Calculated properties

r2SCAN shifted to the HSE06 gap predicts that Na3Li2AgCl6 in C2/m has a n(0) of 1.68, a clamped-ion dielectric permittivity ε(∞) of 2.83, a refractive index at 589 nm of 1.70, a static electronic birefringence of 0.008, a Δn at 589 nm of 0.009 and an Abbe no. of 47.

r2SCAN+U shifted to the HSE06 gap predicts that Na3FeRh2O6 in C2/m has a n(0) of 2.22, a clamped-ion dielectric permittivity ε(∞) of 4.93, a refractive index at 589 nm of 2.34, a static electronic birefringence of 0.307, a Δn at 589 nm of 0.393 and an Abbe no. of 11.

r2SCAN shifted to the HSE06 gap + SOC gives Bi2OF4 in C2/c a n(0) of 2.00, a clamped-ion dielectric permittivity ε(∞) of 3.99, a refractive index at 589 nm of 2.05, a static electronic birefringence of 0.041, a Δn at 589 nm of 0.046 and an Abbe no. of 29.

r2SCAN+U shifted to the HSE06 gap gives MgNi2O3 in Immm a n(0) of 2.01, a clamped-ion dielectric permittivity ε(∞) of 4.03, a refractive index at 589 nm of 2.05, a static electronic birefringence of 0.041, a Δn at 589 nm of 0.048 and an Abbe no. of 31.

r2SCAN+U shifted to the HSE06 gap gives MnZr(BO3)2 in R-3 a n(0) of 1.86, a clamped-ion dielectric permittivity ε(∞) of 3.45, a refractive index at 589 nm of 1.89, a static electronic birefringence of 0.062, a Δn at 589 nm of 0.063 and an Abbe no. of 40.

r2SCAN+rVV10 shifted to the HSE06 gap predicts that Cs2NaCl3 in Cmcm has a n(0) of 1.60, a clamped-ion dielectric permittivity ε(∞) of 2.57, a refractive index at 589 nm of 1.62, a static electronic birefringence of 0.010, a Δn at 589 nm of 0.011 and an Abbe no. of 48.

r2SCAN+rVV10 shifted to the HSE06 gap predicts that GaTeBr in Cmc21 has a n(0) of 2.49, a clamped-ion dielectric permittivity ε(∞) of 6.19, a refractive index at 589 nm of 2.69, a static electronic birefringence of 0.197, a Δn at 589 nm of 0.308 and an Abbe no. of 8.8.

r2SCAN+rVV10 shifted to the HSE06 gap predicts that Fr2HoAgBr6 in Fm-3m (remark: 4f levels left out) has a n(0) of 1.88, a clamped-ion dielectric permittivity ε(∞) of 3.52, a refractive index at 589 nm of 1.92, an Abbe no. of 29, a photon energy at which the direct absorption coefficient reaches 1 μm⁻¹ of 4.97 eV and a computed onset energy in excess of the band gap Eg of 0.49 eV.

r2SCAN+rVV10 shifted to the HSE06 gap predicts that Ba2Ca2Bi3 in C2/m has a n(0) of 3.11, a clamped-ion dielectric permittivity ε(∞) of 9.69, a refractive index at 589 nm of 3.83, a static electronic birefringence of 0.392, a Δn at 589 nm of 0.273 and a photon energy at which the direct absorption coefficient reaches 1 μm⁻¹ of 1.13 eV.

r2SCAN+rVV10 shifted to the HSE06 gap gives CeBr3Cl in Imma a n(0) of 2.09, a clamped-ion dielectric permittivity ε(∞) of 4.38, a refractive index at 589 nm of 2.40, a static electronic birefringence of 0.372, a Δn at 589 nm of 0.492 and a photon energy at which the direct absorption coefficient reaches 1 μm⁻¹ of 2.17 eV.

r2SCAN+rVV10 shifted to the HSE06 gap predicts that ordered CaI1.5Cl0.5 in C2/m has a n(0) of 1.86, a clamped-ion dielectric permittivity ε(∞) of 3.45, a refractive index at 589 nm of 1.90, a static electronic birefringence of 0.018, a Δn at 589 nm of 0.021 and an Abbe no. of 27.

r2SCAN+rVV10 shifted to the HSE06 gap gives MnAl2Te4 in Fd-3m a n(0) of 3.03, a clamped-ion dielectric permittivity ε(∞) of 9.16, a refractive index at 589 nm of 3.48, a photon energy at which the direct absorption coefficient reaches 1 μm⁻¹ of 1.74 eV, a computed onset energy in excess of the band gap Eg of 0.86 eV and a photon energy at which the direct absorption coefficient reaches 10 μm⁻¹ of 2.62 eV.